- MgGa<sub>12</sub> [Im-3]: r2SCAN small-sphere absorption in water over the 400–700 nm range 2.9 μm²/μm³, small-sphere absorption in water over the 700–1350 nm range 0.69 μm²/μm³
- LaIr<sub>3</sub>Al<sub>2</sub> [P6/mmm]: r2SCAN small-sphere absorption in water over the 400–700 nm range 20 μm²/μm³, small-sphere absorption in water over the 700–1350 nm range 4.5 μm²/μm³
- Ca2MgPd3Ga4 [P-4m2]: r2SCAN small-sphere absorption in water over the 400–700 nm range 37 μm²/μm³, small-sphere absorption in water over the 700–1350 nm range 2.9 μm²/μm³
- La<sub>3</sub>Mg<sub>2</sub>Au<sub>3</sub>In [Amm2]: r2SCAN small-sphere absorption in water over the 400–700 nm range 22 μm²/μm³, small-sphere absorption in water over the 700–1350 nm range 5.0 μm²/μm³
- CaAuInAl [Cmc2<sub>1</sub>]: r2SCAN small-sphere absorption in water over the 400–700 nm range 12 μm²/μm³, small-sphere absorption in water over the 700–1350 nm range 6.1 μm²/μm³
- Y<sub>6</sub>P<sub>2</sub>SeS<sub>3</sub> [C2/m]: r2SCAN small-sphere absorption in water over the 400–700 nm range 30 μm²/μm³, small-sphere absorption in water over the 700–1350 nm range 14 μm²/μm³
- Mg<sub>3</sub>Pd<sub>3</sub>Ga<sub>8</sub> [Immm]: r2SCAN small-sphere absorption in water over the 400–700 nm range 13 μm²/μm³, small-sphere absorption in water over the 700–1350 nm range 4.0 μm²/μm³
- SrPd<sub>2</sub>Ag<sub>10</sub> [Fmmm]: r2SCAN small-sphere absorption in water over the 400–700 nm range 33 μm²/μm³, small-sphere absorption in water over the 700–1350 nm range 3.3 μm²/μm³
- MnVS<sub>4</sub> [C2/m]: r2SCAN+rVV10 small-sphere absorption in water over the 400–700 nm range 14 μm²/μm³, small-sphere absorption in water over the 700–1350 nm range 5.7 μm²/μm³
- Pd<sub>3</sub>PtAl<sub>3</sub>Si [R3]: r2SCAN small-sphere absorption in water over the 400–700 nm range 13 μm²/μm³, small-sphere absorption in water over the 700–1350 nm range 4.6 μm²/μm³
- Ti<sub>2</sub>Ta<sub>2</sub>Ir [I4/mmm]: r2SCAN small-sphere absorption in water over the 400–700 nm range 14 μm²/μm³, small-sphere absorption in water over the 700–1350 nm range 3.5 μm²/μm³
- SrPd2Zn9 [I41/amd]: r2SCAN small-sphere absorption in water over the 400–700 nm range 18 μm²/μm³, small-sphere absorption in water over the 700–1350 nm range 3.3 μm²/μm³
- Mg<sub>3</sub>Ga<sub>12</sub>Sn [P4/mmm]: r2SCAN small-sphere absorption in water over the 400–700 nm range 3.1 μm²/μm³, small-sphere absorption in water over the 700–1350 nm range 0.82 μm²/μm³